First-principles data

According to r²SCAN, Sr2MnRh2 (Immm) has a number of electrons in occupied 3d states per Mn atom of 5.5, a normalized first moment of the occupied Mn 3d projected density of states about EF of -3.20 eV, a number of electrons in occupied 4d states per Rh atom of 8.8 and a normalized first moment of the occupied Rh 4d projected density of states about EF of -1.81 eV.
At the r²SCAN level, the tantalum ruthenium arsenide TaRuAs (F4̄3m) shows a number of electrons in occupied 4p states per As atom of 3.6 and a mean energy of the filled arsenic 4p states measured from the valence band edge of -4.06 eV.
According to r²SCAN, the rubidium strontium cadmium fluoride Rb₃SrCd₂F₉ (P3̄m1) has a number of electrons in occupied 4p states per Rb atom of 6.0, a mean energy of the filled rubidium 4p states measured from the valence band edge of -8.16 eV, a number of electrons in occupied 4d states per Cd atom of 9.9, a mean energy of the filled cadmium 4d states measured from the valence band edge of -4.82 eV, a number of electrons in occupied 2p states per F atom of 5.8 and a mean energy of the filled fluorine 2p states measured from the valence band edge of -1.62 eV.
According to r²SCAN, Ga2TiO5 (Cmcm) has a number of electrons in occupied 2p states per O atom of 4.9 and a mean energy of the filled oxygen 2p states measured from the valence band edge of -2.27 eV.